Simulation summary

DFT (r2SCAN) run on ZnMg in P213, cubic finished: magnetic moment = 0.00 μB/formula unit
r2SCAN+rVV10 run on Cd2Pd(BF4)2F6 in P-3 finished: net magnetic moment per formula unit = 0.00 μB
DFT-PBE run on Ca4N5 in Pbam, orthorhombic finished: total spin moment = 0.00 μB/formula unit
DFT (r2SCAN) run on NaBa3Ca3 in I4mm finished: magnetic moment = 0.57 μB per formula unit
r2SCAN+rVV10 run on InCu5Se4 in Pc, monoclinic finished: total magnetic moment = 0.00 μB per formula unit
DFT (r2SCAN) run on CuAg2PSe4 in Pmn21, orthorhombic finished: total magnetic moment = 0.00 μB/formula unit
DFT (r2SCAN) run on VTiLa2O6 in P21/c, monoclinic finished: net moment = 0.00 μB per formula unit
r2SCAN+rVV10 run on C6H6N4NiS2 in P212121, orthorhombic finished: net moment per formula unit = 2.00 μB
hybrid DFT (HSE06) run on rutile GeO2 in P42/mnm finished: magnetic moment = 0.00 μB/formula unit
r2SCAN+rVV10 run on RbAuS in Cmcm finished: net moment = 0.00 μB per formula unit
optB88-vdW run on Co3Fe in Pm-3m, cubic finished: total magnetic moment = 7.20 μB/formula unit
DFT (r2SCAN) run on K2NaAlH6 in Fm-3m finished: total magnetic moment = 0.00 μB/formula unit
r2SCANh run on wurtzite indium mononitride in P63mc, hexagonal finished: magnetic moment = 0.00 μB per formula unit
r2SCAN+rVV10 run on Cs2KAu3Sb2 in R-3m finished: net moment per formula unit = 0.00 μB
DFT (r2SCAN) run on InZr6Sb in Pm-3, cubic finished: total spin moment = 1.82 μB per formula unit
r2SCAN+U run on Fe7O9F3 in R3 finished: magnetic moment = 5.00 μB/formula unit
DFT (r2SCAN) run on IrAg2Ca2O6 in C2/m, monoclinic finished: magnetic moment per formula unit = 0.00 μB
r2SCAN+rVV10 run on ZrTl2S3 in P21/m, monoclinic finished: total spin moment = 0.00 μB per formula unit
DFT (r2SCAN) run on IrCrSi2 in Pnma, orthorhombic finished: net moment per formula unit = 3.2 μB
r2SCAN+rVV10 run on orthorhombic perovskite RhTbO3 (remark: 4f moments left out) finished: magnetic moment = 0.00 μB/formula unit
DFT (r2SCAN) run on gadolinium hexaboride (GdB6) in Pm-3m, cubic finished: total magnetic moment per formula unit = 0.00 μB
hybrid DFT (HSE06) run on manganese(II) carbodiimide (MnCN2) in R-3m, rhombohedral finished: total spin moment = 0.00 μB per formula unit
DFT (LDA) run on Ti2MnAu2CoAl2 in P-4m2 finished: magnetic moment per formula unit = 0.03 μB
r2SCAN+D4 run on barium chromate(V) (Ba3Cr2O8) in R-3m, rhombohedral (remark: in its own antiferromagnetic order) finished: total spin moment = 0.00 μB/formula unit